{"formula": "OsLi4H6", "sg": "R-3c", "xc": "r²SCAN", "energy offset between the first and second valence bands [eV]": 0.00}
{"formula": "Ta4NbRu", "sg": "Cmmm", "xc": "r²SCAN", "ε2^inter(0.5 eV)": 82, "ε2^inter(0.75 eV)": 47, "ε2^inter(1 eV)": 35, "ε2^inter(1.25 eV)": 36, "ε2^inter(1.5 eV)": 32, "ε2^inter(2 eV)": 31}
{"formula": "RhCo2CsCl8", "sg": "R-3", "xc": "r2SCAN+U+rVV10", "average cobalt spin moment with its induced spin polarisation included [μ_B]": 3}
{"formula": "IrCeSi3", "sg": "I4mm", "experiment": "band gap 0 eV (a metal, no gap)", "xc": "HSE12s", "computed bandgap energy [eV]": 0.00}